{"formula": "hexagonal Ru₄B", "sg": "P6₃/mmc", "xc": "r²SCAN", "cell volume V [Å³]": 121.7, "number of atoms in the cell": 10, "volume per atom [Å³]": 12.17}
{"formula": "rhombohedral PbNi(BO₃)₂", "sg": "R3̄", "xc": "r²SCAN+U", "unit cell volume (hexagonal axes) [Å³]": 300.6, "number of formula units Z": 3}
{"formula": "cubic Mg₃ZnN", "sg": "Pm3̄m", "xc": "r²SCAN", "cell volume V [Å³]": 76.78, "number of formula units Z": 1}
{"formula": "monoclinic W₁₈O₄₉", "xc": "r²SCAN", "cell volume [Å³]": 882.4, "number of atoms in the cell": 67, "volume per atom [Å³]": 13.17}
{"formula": "monoclinic RaBeSe₂", "sg": "C2/m", "xc": "r²SCAN+rVV10", "unit cell volume [Å³]": 423.0, "number of formula units Z": 4}
{"formula": "cubic K₃Mg₄H₁₂", "sg": "Im3̄m", "xc": "r²SCAN", "unit cell volume (Z = 2) [Å³]": 495.9}
{"formula": "monoclinic Bi₄Sb₄S₆Te₃Se₃", "sg": "Pm", "xc": "PET-OMat-S+D3(BJ) (machine-learned potential)", "volume of the unit cell [Å³]": 548.7, "number of atoms in the cell": 20, "volume per atom [Å³]": 27.44}
{"formula": "trigonal Mg₄CdTe₅", "sg": "P3m1", "xc": "r²SCAN+rVV10", "volume of the conventional unit cell [Å³]": 673.4, "number of formula units Z": 2}
{"formula": "hexagonal CoFe", "sg": "P6̄m2", "xc": "PET-OMat-S (machine-learned potential)", "cell volume [Å³]": 19.99, "number of formula units Z": 1}
{"formula": "chalcopyrite CuAlS2", "sg": "I-42d", "xc": "LAK", "cell volume (Z = 4) [Å³]": 305.0}
{"formula": "tetragonal SrIrFeGe₂", "sg": "I4̄m2", "xc": "r²SCAN", "unit cell volume (10 atoms) [Å³]": 188.8}
{"formula": "monoclinic Cd₄HgS₄Te", "sg": "Cm", "xc": "SevenNet-0+D3(BJ) (machine-learned potential)", "cell volume [Å³]": 539.1, "number of atoms in the cell": 20}